Computed values

Task: estimate the DFT-r2SCAN result for Al11Mg18 (space group Cm, monoclinic).
Answer: electrons outside the atoms per formula unit 0.98

Task: estimate the DFT-r2SCAN result for ZrHf2 (space group I4/mmm, tetragonal).
Answer: electrons outside the atoms per formula unit 0.07

Q: What does DFT-r2SCAN give for Au2AgY5 (space group I4/mcm, tetragonal)?
A: The electrons outside the atoms per formula unit is 0.13.

Task: estimate the DFT-r2SCAN result for InRuY4 (space group F-43m, cubic).
Answer: electrons outside the atoms per formula unit 0.07

Q: What does DFT-r2SCAN give for Al2Fe6Y3 (space group Im-3m, cubic)?
A: The electrons outside the atoms per formula unit is 0.28.

Q: What does DFT-r2SCAN give for Al9Ni3Er (space group R32, rhombohedral)?
A: The electrons outside the atoms per formula unit is 0.51.